First-principles data

AlFe6B6 (Cmmm); DFT-r2SCAN; volume: 8.4 Å³/atom
ErPrH2Cl4 (P-6m2), Va_{H}, 1f site (2/3, 1/3, 0.5), chemical potentials fixed by the decomposition products; r2SCAN+rVV10 with HSE06 band edges (remark: further charges may be stable); formation energy with Fermi level in mid gap: -0.29 eV
Sr2TiIrO6 (C2/m), at 600 K; DFT-r2SCAN (remark: metallic, and in good metals electrons carry most of the heat; the lattice part leaves out scattering by electrons, so may be too high); lattice thermal conductivity: 2.3 W/(m K); isotopically pure lattice thermal conductivity: 2.3 W/(m K); lattice thermal conductivity in 100 nm grains: 2.2 W/(m K); lattice thermal diffusivity: 0.72 mm²/s; isochoric heat capacity: 3.23 MJ/(m³ K); heat capacity weighted anharmonic linewidth percent of frequency: 6.8
CdCu2GeSe4 (I-42m), in the Cu2CdSnSe4 lattice; PBEsol+D3(BJ); calculated band gap: 0.00 eV; vs experiment: unstrained CdCu2GeSe4 (stannite, I-42m): band gap = 1.29 eV (300 K, indirect)
Mo2WNbB4 (Amm2); DFT-r2SCAN; plasma frequency: 5.46 eV; rms Fermi velocity: 5.70 ×10⁵ m/s; resistivity times mean free path: 10.3 ×10⁻¹⁶ Ω m²; lowest plasma frequency: 5.40 eV; highest plasma frequency: 5.57 eV; resistivity times mean free path along best axis: 9.34 ×10⁻¹⁶ Ω m²
HfTi2Zn3 (P4/mmm); DFT-r2SCAN; shear modulus: 56.2 GPa; Young's modulus: 146 GPa; Poisson ratio: 0.30; density: 8.12 g/cm³; hydrostatic bulk modulus: 119 GPa; universal anisotropy index: 3.1
Mg2RuCu (P4/mmm), +2% biaxial strain in the (110) plane; DFT-r2SCAN; strain normal to the (110) plane: -1.537 %
(11-20) HgZrS2 surface (R-3m), slab thickness = 7.2 Å; SG4; surface electron affinity: 4.36 eV
TlMgSm (P-62m); r2SCAN, with independent particles; film's extinction coefficient k at 193 nm: 1.99; film's refractive index n at 193 nm: 0.74
(11-20) Sn2PbS3 surface (P-3m1), slab thickness = 4.1 Å; DFT-PBEsol; surface electron affinity: 3.44 eV
ThCo2Sn2 (P4/nmm); DFT-r2SCAN; states at the Fermi level: 0.57 per eV per atom
Ca7Ba (Fm-3m); DFT-r2SCAN; log moment slope with log volume: 0.71; hydrostatic bulk modulus: 15.4 GPa